DFT results

| crystal | functional | remark | result |
|---|---|---|---|
| doubly substituted Ni<sub>3</sub>Sn (Ni → Au at 7 of 18 Ni sites, Sn → Sb at 3 of 6 Sn sites) | r2SCAN | it fails the test of stability | excess volume relative to the pure elements -11.2 %; Δ<sub>f</sub>H -0.00862 eV/atom; ΔE vs. competing phases 0.13 eV/atom |
| doubly substituted CuSn (Cu → Co at 1 of 10 Cu sites, Sn → Zn at 2 of 10 Sn sites) | r2SCAN | it fails the test of stability | excess volume relative to the pure elements -2.89 %; Δ<sub>f</sub>H 0.00691 eV/atom; ΔE vs. competing phases 0.067 eV/atom |
| Ni<sub>3</sub>Ga<sub>7</sub> crystal | r2SCAN | - | excess volume relative to the pure elements -11.9 %; Δ<sub>f</sub>H -296 kJ/mol; ΔE vs. competing phases 13 kJ/mol |
| doubly substituted PtGa (Pt → Ni at 1 of 12 Pt sites, Ga → Al at 5 of 12 Ga sites) | r2SCAN | - | excess volume relative to the pure elements -11.2 %; Δ<sub>f</sub>H -0.832 eV/atom; ΔE vs. competing phases 0.0016 eV/atom |